Computed values

Within r2SCAN meta-GGA, YGeS3 in P21/c, No. 14 is found to have a ρ of 3.83 g/cm³.

Within r2SCAN meta-GGA, the (100) surface of SrCu2Sn2 in C2/m (ending in Sn over Cu and, on the other side, ending in Sr over Sn) is found to have an averaged surface energy E_surf of 0.80 J m-2 and a mean surface stress (f_xx + f_yy)/2 (tension positive) of -0.4 N/m.

Within r2SCAN meta-GGA, Sc2RhZn16 in R3m, No. 160 is found to have a per-atom electron population of the occupied Sc(3d) states of 2.3, a Sc 3d-band center vs. E_F (occupied states) of -1.62 eV, a per-atom electron population of the occupied Rh(4d) states of 8.8, a Rh 4d-band center vs. E_F (occupied states) of -2.30 eV, a per-atom electron population of the occupied Zn(3d) states of 10 and a Zn 3d-band center vs. E_F (occupied states) of -7.80 eV.

Within PBEsol, with HSE06's band energies, Rb2Tl2PbO6 in C2/m, No. 12 is found to have a percentage of n-type resistivity due to acoustic-phonon scattering, rounded to the nearest 5% of 0.00 %, an electron momentum scattering time of 23 fs, a mobility of electrons along the most favourable axis, calculated with full matrix elements of 130 cm2/V·s, an abs(S) at n_e = 10¹⁸ cm⁻³ (same model) of 310 uV/K, an n-type density-of-states effective mass from HSE06 bands of 0.35 m₀ and an electron mobility weighted by the density-of-states effective mass to the power 3/2 of 23 cm2/V·s.

Neutral Se on the Nb site (Se_Nb) in NbNi2Te2Se in P-1, No. 2 (36-atom cell) was studied in BEEF-vdW, where its N(E) within ~0.4 eV of E_F equals 0.619 states/eV per atom.

A configurationally random alloy of La3Ir0.5Ta0.5O7 in Cmcm, No. 63 was studied in HSE06 hybrid DFT, where its calculated energy gap equals 1.61 eV.

Within r2SCAN meta-GGA, CaPd in Cmcm, No. 63 is found to have an avg. Bader vol. (Ca) of 14.6 Å³ and an avg. Bader vol. (Pd) of 31.8 Å³.

VCoSi on AlN(10-10) was studied in r2SCAN with HSE06 band edges (remark: this method failed its lab check), where its Schottky barrier height for electrons equals 2.52 eV and its Schottky barrier height for holes equals 3.09 eV.

Within r2SCAN meta-GGA, Sc3Cu8 in C2/m is found to have a calculated energy gap of 0.00 eV.

Na2UTiO6 in R3, No. 146 was studied in r2SCAN meta-GGA, where its second-order elastic constant C11 equals 188 GPa, its second-order elastic constant C12 equals 125 GPa, its second-order elastic constant C13 equals 28.0 GPa, its second-order elastic constant C33 equals 81.9 GPa, its second-order elastic constant C44 equals 19.6 GPa and its second-order elastic constant C14 equals 5.7 GPa.

Within r2SCAN meta-GGA, CuGa3P2Se2 in P-4m2, No. 115 is found to have a formation enthalpy of -0.54 eV/atom.

AgSbF6 in P-31c, No. 163 was studied in HSE06 hybrid DFT, where its calculated E_g^dir equals 3.80 eV, its calculated E_g (with SOC) equals 3.70 eV and its calculated lowest direct bandgap including spin-orbit interaction equals 3.70 eV.

AgHgS in Ima2, No. 46 was studied in PBEsol+D3(BJ), where its average electron effective mass equals 0.43 m₀.

Y2Rh5Ga2Sb in P4/mbm, No. 127 was studied in r2SCAN meta-GGA, where its modulus of rigidity (G) equals 60.5 GPa, its Young's modulus E equals 161 GPa, its Poisson's ratio (μ) equals 0.33, its ρ equals 9.29 g/cm³, its bulk modulus equals 155 GPa and its universal anisotropy equals 0.11.

Within HSE06 hybrid DFT, TiMoAu in P4/nmm, No. 129 (on the lattice of TiNbAu) is found to have a N(E) within ~0.2 eV of E_F of 0.402 states/eV per atom.

Within r2SCAN meta-GGA, a random alloy of Ru0.5Fe0.5Al6 in Cmcm is found to have a volume of 15.1 Å³ per atom.